First-principles data

1. PHF4 (Cmcm): r2SCAN+D4 lattice energy U_L 43.8 kJ mol⁻¹
2. silicon tetrahydride (SiH4) (I-43m): r2SCAN+D3 lattice energy U_L 18.4 kJ mol⁻¹